We ran HISS on Pt5Ni (space group P4/mmm) (spins alternating (110) planes) (remark: doubtful: it includes the strain energy of another functional's geometry) and found that its relative energy E_rel (FM-initialized state taken as zero) is 265.1 meV per Ni atom.